DFT results

Q: What does DFT-r2SCAN give for rhombohedral Ga$_{5}$N$_{3}$As$_{2}$ (R3m)?
A: The volume of the conventional unit cell (hexagonal axes) is 463.9 Å³ and the number of atoms in the cell is 30.

Task: estimate the MACE-MPA-0+D3(BJ) (machine-learned potential) result for trigonal Ga$_{6}$AsN$_{5}$ (P31m).
Answer: volume of the conventional unit cell 155.7 Å³ and number of formula units Z 1

Q: What does r2SCAN+rVV10 give for tetragonal YCuAlP (P4/nmm)?
A: The volume of the conventional unit cell is 152.3 Å³ and the number of atoms in the cell is 8.

Task: estimate the r2SCAN+D3(BJ) result for rhombohedral zinc(II) fluoride (R$\bar{3}$m).
Answer: volume of the conventional unit cell (hexagonal axes) 102.6 Å³ and number of atoms in the cell 9

Q: What does PBE+D3(BJ) give for trigonal InGaSe$_{2}$ (P$\bar{3}$m1)?
A: The volume of the conventional unit cell is 215.4 Å³ and the number of atoms in the cell is 8.

Q: What does DFT-HSE06 give for wurtzite MgTe (P63mc)?
A: The volume of the conventional unit cell is 135.3 Å³ and the number of atoms in the cell is 4.

Q: What does DFT-r2SCAN give for tetragonal KMgP (P4/nmm)?
A: The volume of the conventional unit cell (6 atoms) is 149.0 Å³.

Task: estimate the MACE-MPA-0 (machine-learned potential) result for layered perovskite Sr$_{2}$VO$_{4}$.
Answer: volume of the conventional unit cell 192.4 Å³ and number of formula units Z 2

Task: estimate the r2SCAN+D3(BJ) result for cubic Cs$_{2}$LiSb (F$\bar{4}$3m).
Answer: volume of the conventional unit cell 609.1 Å³ and number of atoms in the cell 16

Task: estimate the DFT-PBEsol result for tetragonal SrLi$_{2}$Te$_{2}$ (I4/mmm).
Answer: volume of the conventional unit cell 259.0 Å³, number of atoms in the cell 10 and volume per atom 25.90 Å³

Task: estimate the DFT-PBEsol result for zinc-blende GaP (F-43m).
Answer: volume of the conventional unit cell (8 atoms) 160.8 Å³

Task: estimate the DFT-r2SCAN result for orthorhombic Ce$_{3}$NiPt$_{2}$InSn$_{2}$ (Amm2).
Answer: volume of the conventional unit cell 405.2 Å³ and number of atoms in the cell 18

Q: What does SevenNet-l3i5 (machine-learned potential) give for cubic AuBi (Fm$\bar{3}$m)?
A: The volume of the conventional unit cell (Z = 4) is 214.4 Å³.

Task: estimate the DFT-r2SCAN result for tetragonal BaVO$_{2}$H (P4/mmm).
Answer: volume of the conventional unit cell (5 atoms) 62.32 Å³

Task: estimate the DFT-PBEsol result for hexagonal lanthanum disilicide (P6/mmm).
Answer: volume of the conventional unit cell 62.85 Å³, number of atoms in the cell 3 and volume per atom 20.95 Å³

Q: What does r2SCANh give for orthorhombic Bi$_{2}$CuO$_{2}$Br$_{3}$ (Imm2)?
A: The volume of the conventional unit cell is 344.5 Å³ and the number of atoms in the cell is 16.